Bi2Te2S (P21/m), electrons by r2SCAN + spin-orbit coupling (remark: The undoped crystal's own electrons and holes change the coefficient by 10 μV/K or more up to 10¹⁹ per cm³ at 300 K, up to 10²⁰ at 600 K and up to 10²⁰ at 900 K, and the second set's often at heavier doping and lower temperature too. Those values hang on the gap, and on giving electrons and holes the same relaxation time. r2SCAN usually makes a gap too narrow. HSE06 gives these bands a gap of 0.18 eV) => Seebeck coefficient at 900 K (doping 1e+18 per cm³) -149 μV/K, Seebeck coefficient at 900 K (doping 1e+19 per cm³) -153 μV/K, Seebeck coefficient at 900 K (doping 1e+20 per cm³) -167 μV/K, Seebeck coefficient at 900 K (doping 1e+21 per cm³) -71 μV/K
Sr2Nb2O7 (strontium pyroniobate) (Cmcm), free carriers (electrons) by HSE06 + spin-orbit coupling => Seebeck coefficient at 900 K (doping 1e+18 per cm³) -638 μV/K, Seebeck coefficient at 900 K (doping 1e+19 per cm³) -441 μV/K, Seebeck coefficient at 900 K (doping 1e+20 per cm³) -251 μV/K, Seebeck coefficient at 900 K (doping 1e+21 per cm³) -115 μV/K
BaLaCuSe2S (Cmcm), electrons by HSE06 + spin-orbit coupling => Seebeck coefficient at 900 K (doping 1e+18 per cm³) -557 μV/K, Seebeck coefficient at 900 K (doping 1e+19 per cm³) -360 μV/K, Seebeck coefficient at 900 K (doping 1e+20 per cm³) -174 μV/K
BeSnSb2 (I-42d), hole carriers by r2SCAN + spin-orbit coupling (remark: The undoped crystal's own electrons and holes change the coefficient by 10 μV/K or more up to 10¹⁹ per cm³ at 300 K, up to 10¹⁹ at 600 K and up to 10²⁰ at 900 K, and the second set's often at heavier doping and lower temperature too. Those values hang on the gap, and on giving electrons and holes the same relaxation time. r2SCAN usually makes a gap too narrow. HSE06 gives these bands a gap of 0.37 eV) => Seebeck coefficient at 900 K (doping 1e+18 per cm³) 11 μV/K, Seebeck coefficient at 900 K (doping 1e+19 per cm³) 46 μV/K, Seebeck coefficient at 900 K (doping 1e+20 per cm³) 150 μV/K
In7GeIrO8 (F-43m), holes by HSE06 + spin-orbit coupling => Seebeck coefficient at 900 K (doping 1e+18 per cm³) 690 μV/K, Seebeck coefficient at 900 K (doping 1e+19 per cm³) 619 μV/K, Seebeck coefficient at 900 K (doping 1e+20 per cm³) 421 μV/K, Seebeck coefficient at 900 K (doping 1e+21 per cm³) 220 μV/K
post-perovskite magnesium metasilicate, hole carriers by r2SCAN + spin-orbit coupling => Seebeck coefficient at 900 K (doping 1e+18 per cm³) 905 μV/K, Seebeck coefficient at 900 K (doping 1e+19 per cm³) 707 μV/K, Seebeck coefficient at 900 K (doping 1e+20 per cm³) 509 μV/K, Seebeck coefficient at 900 K (doping 1e+21 per cm³) 311 μV/K
Ba3ZnPtO6 (R-3c), electrons by HSE06 + spin-orbit coupling (remark: The electrons are so heavy that they may hop rather than move in bands, which the calculation assumes) => Seebeck coefficient at 900 K (doping 1e+18 per cm³) -863 μV/K, Seebeck coefficient at 900 K (doping 1e+19 per cm³) -665 μV/K, Seebeck coefficient at 900 K (doping 1e+20 per cm³) -467 μV/K, Seebeck coefficient at 900 K (doping 1e+21 per cm³) -269 μV/K
rhombohedral C3S, free carriers (electrons) by HSE06 + spin-orbit coupling => Seebeck coefficient at 900 K (doping 1e+18 per cm³) -549 μV/K, Seebeck coefficient at 900 K (doping 1e+19 per cm³) -352 μV/K, Seebeck coefficient at 900 K (doping 1e+20 per cm³) -168 μV/K
La3YO6 (Ia-3), free carriers (electrons) by HSE06 + spin-orbit coupling => Seebeck coefficient at 900 K (doping 1e+18 per cm³) -575 μV/K, Seebeck coefficient at 900 K (doping 1e+19 per cm³) -378 μV/K, Seebeck coefficient at 900 K (doping 1e+20 per cm³) -190 μV/K, Seebeck coefficient at 900 K (doping 1e+21 per cm³) -44 μV/K
La2Be2O5 (BEL) (C2/c), free carriers (electrons) by r2SCAN + spin-orbit coupling => Seebeck coefficient at 900 K (doping 1e+18 per cm³) -776 μV/K, Seebeck coefficient at 900 K (doping 1e+19 per cm³) -577 μV/K, Seebeck coefficient at 900 K (doping 1e+20 per cm³) -379 μV/K, Seebeck coefficient at 900 K (doping 1e+21 per cm³) -181 μV/K
Tl2CO3 (C2/m), electrons by HSE06 + spin-orbit coupling => Seebeck coefficient at 900 K (doping 1e+18 per cm³) -651 μV/K, Seebeck coefficient at 900 K (doping 1e+19 per cm³) -453 μV/K, Seebeck coefficient at 900 K (doping 1e+20 per cm³) -262 μV/K, Seebeck coefficient at 900 K (doping 1e+21 per cm³) -110 μV/K
CuAlSnSe4 (I-4), free carriers (electrons) by HSE06 + spin-orbit coupling => Seebeck coefficient at 900 K (doping 1e+18 per cm³) -552 μV/K, Seebeck coefficient at 900 K (doping 1e+19 per cm³) -362 μV/K, Seebeck coefficient at 900 K (doping 1e+20 per cm³) -212 μV/K, Seebeck coefficient at 900 K (doping 1e+21 per cm³) -99 μV/K
Lu6WO12 (R-3), holes by r2SCAN + spin-orbit coupling (remark: The holes are so heavy that they may hop rather than move in bands, which the calculation assumes) => Seebeck coefficient at 900 K (doping 1e+18 per cm³) 832 μV/K, Seebeck coefficient at 900 K (doping 1e+19 per cm³) 633 μV/K, Seebeck coefficient at 900 K (doping 1e+20 per cm³) 435 μV/K, Seebeck coefficient at 900 K (doping 1e+21 per cm³) 235 μV/K
HfSiTe (P4/nmm), electrons by HSE06 + spin-orbit coupling => Seebeck coefficient at 900 K (doping 1e+18 per cm³) -3 μV/K, Seebeck coefficient at 900 K (doping 1e+19 per cm³) -3 μV/K, Seebeck coefficient at 900 K (doping 1e+20 per cm³) -3 μV/K
Zn3In2Te6 (R3), free carriers (electrons) by r2SCAN + spin-orbit coupling => Seebeck coefficient at 900 K (doping 1e+18 per cm³) -531 μV/K, Seebeck coefficient at 900 K (doping 1e+19 per cm³) -353 μV/K, Seebeck coefficient at 900 K (doping 1e+20 per cm³) -226 μV/K, Seebeck coefficient at 900 K (doping 1e+21 per cm³) -111 μV/K
HfZr2N4 (Cmcm), free carriers (electrons) by r2SCAN + spin-orbit coupling (remark: The undoped crystal's own electrons and holes change the coefficient by 10 μV/K or more up to 10¹⁸ per cm³ at 300 K, up to 10¹⁹ at 600 K and up to 10²⁰ at 900 K, and the second set's often at heavier doping and lower temperature too. Those values hang on the gap, and on giving electrons and holes the same relaxation time. r2SCAN usually makes a gap too narrow. HSE06 gives these bands a gap of 0.71 eV) => Seebeck coefficient at 900 K (doping 1e+18 per cm³) -58 μV/K, Seebeck coefficient at 900 K (doping 1e+19 per cm³) -101 μV/K, Seebeck coefficient at 900 K (doping 1e+20 per cm³) -187 μV/K, Seebeck coefficient at 900 K (doping 1e+21 per cm³) -72 μV/K
SrAlSi5O2N7 (P1), hole carriers by HSE06 + spin-orbit coupling => Seebeck coefficient at 900 K (doping 1e+18 per cm³) 738 μV/K, Seebeck coefficient at 900 K (doping 1e+19 per cm³) 540 μV/K, Seebeck coefficient at 900 K (doping 1e+20 per cm³) 343 μV/K, Seebeck coefficient at 900 K (doping 1e+21 per cm³) 154 μV/K
K4CdAs2 (R-3m), free carriers (electrons) by r2SCAN + spin-orbit coupling (remark: The undoped crystal's own electrons and holes change the coefficient by 10 μV/K or more up to 10¹⁸ per cm³ at 900 K, and the second set's often at heavier doping and lower temperature too. Those values hang on the gap, and on giving electrons and holes the same relaxation time. r2SCAN usually makes a gap too narrow. HSE06 gives these bands a gap of 1.28 eV) => Seebeck coefficient at 900 K (doping 1e+18 per cm³) -459 μV/K, Seebeck coefficient at 900 K (doping 1e+19 per cm³) -278 μV/K, Seebeck coefficient at 900 K (doping 1e+20 per cm³) -116 μV/K
spinel magnesium thioindate, hole carriers by r2SCAN + spin-orbit coupling => Seebeck coefficient at 900 K (doping 1e+18 per cm³) 860 μV/K, Seebeck coefficient at 900 K (doping 1e+19 per cm³) 662 μV/K, Seebeck coefficient at 900 K (doping 1e+20 per cm³) 463 μV/K, Seebeck coefficient at 900 K (doping 1e+21 per cm³) 264 μV/K
Pb3Mg3(TeO6)(PO4)2 (P321), electrons by HSE06 + spin-orbit coupling => Seebeck coefficient at 900 K (doping 1e+18 per cm³) -568 μV/K, Seebeck coefficient at 900 K (doping 1e+19 per cm³) -371 μV/K, Seebeck coefficient at 900 K (doping 1e+20 per cm³) -184 μV/K, Seebeck coefficient at 900 K (doping 1e+21 per cm³) -40 μV/K
RbAu(SO4)2 (P-1), free carriers (electrons) by HSE06 + spin-orbit coupling (remark: The electrons are so heavy that they may hop rather than move in bands, which the calculation assumes) => Seebeck coefficient at 900 K (doping 1e+18 per cm³) -811 μV/K, Seebeck coefficient at 900 K (doping 1e+19 per cm³) -613 μV/K, Seebeck coefficient at 900 K (doping 1e+20 per cm³) -414 μV/K, Seebeck coefficient at 900 K (doping 1e+21 per cm³) -209 μV/K
MgPdF6 (P-31c), holes by HSE06 + spin-orbit coupling (remark: The holes are so heavy that they may hop rather than move in bands, which the calculation assumes) => Seebeck coefficient at 900 K (doping 1e+18 per cm³) 853 μV/K, Seebeck coefficient at 900 K (doping 1e+19 per cm³) 655 μV/K, Seebeck coefficient at 900 K (doping 1e+20 per cm³) 456 μV/K, Seebeck coefficient at 900 K (doping 1e+21 per cm³) 256 μV/K
stannite CuZn2InS4, hole carriers by r2SCAN + spin-orbit coupling (remark: The undoped crystal's own electrons and holes change the coefficient by 10 μV/K or more up to 10¹⁸ per cm³ at 900 K, and the second set's often at heavier doping and lower temperature too. Those values hang on the gap, and on giving electrons and holes the same relaxation time. r2SCAN usually makes a gap too narrow. HSE06 gives these bands a gap of 2.04 eV) => Seebeck coefficient at 900 K (doping 1e+18 per cm³) 758 μV/K, Seebeck coefficient at 900 K (doping 1e+19 per cm³) 588 μV/K, Seebeck coefficient at 900 K (doping 1e+20 per cm³) 391 μV/K, Seebeck coefficient at 900 K (doping 1e+21 per cm³) 201 μV/K
tetragonal tungstia (P4/ncc), hole carriers by r2SCAN + spin-orbit coupling (remark: The undoped crystal's own electrons and holes change the coefficient by 10 μV/K or more up to 10¹⁸ per cm³ at 900 K, and the second set's often at heavier doping and lower temperature too. Those values hang on the gap, and on giving electrons and holes the same relaxation time. r2SCAN usually makes a gap too narrow. HSE06 gives these bands a gap of 2.33 eV) => Seebeck coefficient at 900 K (doping 1e+18 per cm³) 850 μV/K, Seebeck coefficient at 900 K (doping 1e+19 per cm³) 694 μV/K, Seebeck coefficient at 900 K (doping 1e+20 per cm³) 496 μV/K, Seebeck coefficient at 900 K (doping 1e+21 per cm³) 298 μV/K